Calculated properties

crystal & space group & system & functional & theoretical bandgap energy [eV] & lab value \\
\hline
Cl$_{3}$KSr & R$\bar{3}$ & - & GW (G0W0@r2SCAN) & 8.65 & - \\
GePtZr & F$\bar{4}$3m & +2% biaxial strain in the (111) plane, other dimensions held & DFT-LDA & 1.07 & - \\
rock salt CaSe & Fm$\bar{3}$m & -2% biaxial strain in the (001) plane & AM05 & 1.80 & unstrained CaSe (NaCl structure, Fm-3m): band gap 3.85 eV (2 K, indirect, X-Gamma) \\
tetragonal LiO$_{2}$Y & I4$_{1}$/amd & - & DFT (r2SCAN) & 5.00 & - \\